First-principles data

| crystal | space group | system | functional | remark | result |
|---|---|---|---|---|---|
| cubic WCo | Pm-3m | on the lattice of CoFe | HSE06 | without LO-TO splitting | highest-frequency Γ mode without LO–TO splitting 301 1/cm |
| monoclinic V2O5(001) covered by cubic Mo3Ga(111) | - | - | r2SCAN+rVV10 with HSE06 band edges | this method failed a lab check: a barrier's change between two metals on one substrate | barrier height ΦBn 0.282 eV; barrier height ΦBp 2.55 eV |
| Y3ONS2 | C2/m | C on N's site | r2SCAN with HSE06 band edges | - | unpaired-spin count for q = +2 1; unpaired-spin count for q = +1 2; unpaired-spin count for q = 0 1; unpaired-spin count for q = -1 0.00 |
| AuAl2 on a GaP(110) substrate | - | - | r2SCAN with HSE06 band edges | this method failed a lab check: a barrier's change between two contacts on one III–V crystal; this method failed a lab check: a barrier's change between two nitrides or other such compounds on Si or Ge | barrier height ΦBn 1.40 eV; barrier height ΦBp 0.833 eV |
| cubic zinc indium sulfide | Fd-3m | hole carriers | HSE06 + SOC | - | absolute Seebeck coefficient S(T = 600 K) at doping level N = 1e+18 cm⁻³ 802 μV K⁻¹; absolute Seebeck coefficient S(T = 600 K) at doping level N = 1e+19 cm⁻³ 604 μV K⁻¹; absolute Seebeck coefficient S(T = 600 K) at doping level N = 1e+20 cm⁻³ 405 μV K⁻¹; absolute Seebeck coefficient S(T = 600 K) at doping level N = 1e+21 cm⁻³ 208 μV K⁻¹ |
| rhombohedral Hf3Y5N8 | R-3m | - | r2SCAN+rVV10 | - | modulus of rigidity 158 GPa; Young's modulus 381 GPa |
| orthorhombic CrLiRb2O4 | Fddd | - | r2SCAN+U | - | V/N 17.6 Å³/atom |
| monoclinic gadolinium tungstate | C2/c | - | r2SCAN | - | one-dimensional rms displacement of Gd atoms at 0 K 0.031 Å; one-dimensional rms displacement of W atoms at 0 K 0.030 Å; one-dimensional rms displacement of O atoms at 0 K 0.059 Å |
| orthorhombic CdSrH4F8 | F222 | - | HSE06 | - | crystal density 3.654 g/cm^3; average nearest-neighbor distance 1.319 Å; a 5.602 Å; b lattice parameter 10.38 Å; unit-cell edge length c 11.14 Å; avg. distance from Sr to its 8 NNs 2.507 Å |
| tetragonal strontium thioaluminate | I422 | -0.8% biaxial strain in the (110) plane | r2SCAN+D3(BJ) | - | calculated Eg^dir 4.367 eV |
| monoclinic PdAgBr5 | C2/c | - | r2SCAN+rVV10 | - | plasma frequency 1.22 eV; root mean square (RMS) electron velocity on the Fermi surface 2.39 ×10⁵ m/s; figure of merit ρ0λ 101 ×10⁻¹⁶ Ω m²; minimum unscreened plasma frequency 0.38 eV; max. plasma freq. 2.03 eV; ρλ product along the best axis 40.9 ×10⁻¹⁶ Ω m² |
| BaIrV2O8 | P-3 | - | r2SCAN | - | electric field gradient Vzz at Ba -5.50 ×10²¹ V/m²; Ba-site field-gradient asymmetry parameter 0.00; magnitude of e²qQ/h at the Ba site 31.4 MHz; highest-frequency Ba NQR line 15.7 MHz; electric field gradient Vzz at V 1.33 ×10²¹ V/m²; V-site field-gradient asymmetry parameter 0.00 |